Mo2CrNbN4 (P-3m1, trigonal)
functional: HSE12s
computed band gap Eg: 0.00 eV

MgPdO3 (R-3, rhombohedral)
functional: DFT (PBEsol)
⟨ε∞⟩: 7.215
long-wavelength refractive index n∞ averaged over polarisation directions: 2.686